Simulation summary

amorphous As50Ga17Te33; r²SCAN+rVV10 (remark: a learned potential made the glass; this method failed its lab check; its conductivities tend to be low); κAF(600 K): 0.153 W/m·K